Q: What does r²SCAN+rVV10 with HSE06 band edges give for an InSe/WTeS van der Waals heterostructure (remark: this method failed a lab check: barrier for holes)?
A: The valence-band edge of the bottom layer above that of the top layer is 0.404 eV.

Task: estimate the r²SCAN+rVV10 with HSE06 band edges result for In2Se3-tet on ZrS3 (remark: this method failed a lab check: barrier for holes).
Answer: valence-band edge of the bottom layer above that of the top layer -1.116 eV

Task: estimate the r²SCAN+rVV10 with HSE06 band edges result for a Bi$_2$Te$_2$Se/In2Se3-oct van der Waals heterostructure (remark: this method failed a lab check: barrier for holes).
Answer: valence-band edge of the bottom layer above that of the top layer -1.054 eV

Q: What does r²SCAN+rVV10 with HSE06 band edges give for a Ca(OH)$_2$/WSe$_2$ van der Waals heterostructure (remark: this method failed a lab check: barrier for holes)?
A: The valence-band edge of the bottom layer above that of the top layer is 0.907 eV.

Task: estimate the r²SCAN+rVV10 with HSE06 band edges result for MoSeTe on MoSSe (remark: this method failed a lab check: barrier for holes).
Answer: valence-band edge of the bottom layer above that of the top layer -0.543 eV

Task: estimate the r²SCAN+rVV10 with HSE06 band edges result for a GaTe/MoSTe van der Waals heterostructure (remark: this method failed a lab check: barrier for holes).
Answer: valence-band edge of the bottom layer above that of the top layer 0.853 eV

Q: What does r²SCAN+rVV10 with HSE06 band edges give for a WSeTe/SnSe$_2$ van der Waals heterostructure (remark: unreliable, as it has next to no gap; this method failed a lab check: barrier for holes)?
A: The valence-band edge of the bottom layer above that of the top layer is -1.476 eV.

Q: What does r²SCAN+rVV10 with HSE06 band edges give for a MoSi$_2$N$_4$/BiITe van der Waals heterostructure (remark: this method failed a lab check: barrier for holes)?
A: The valence-band edge of the bottom layer above that of the top layer is 0.228 eV.

Task: estimate the r²SCAN+rVV10 with HSE06 band edges result for an In2Se3-tet/W$_{0.75}$Mo$_{0.25}$Te$_2$ van der Waals heterostructure (remark: this method failed a lab check: barrier for holes).
Answer: valence-band edge of the bottom layer above that of the top layer 0.634 eV

Q: What does r²SCAN+rVV10 with HSE06 band edges give for a PtS$_2$/MoSi$_2$N$_4$ van der Waals heterostructure (remark: this method failed a lab check: barrier for holes)?
A: The valence-band edge of the bottom layer above that of the top layer is 0.905 eV.

Task: estimate the r²SCAN+rVV10 with HSE06 band edges result for a PdSe$_2$/MoSSe van der Waals heterostructure (remark: this method failed a lab check: barrier for holes).
Answer: valence-band edge of the bottom layer above that of the top layer 0.363 eV

Q: What does r²SCAN+rVV10 with HSE06 band edges give for CdBr2 on WSe2 (remark: this method failed a lab check: barrier for holes)?
A: The valence-band edge of the bottom layer above that of the top layer is 2.67 eV.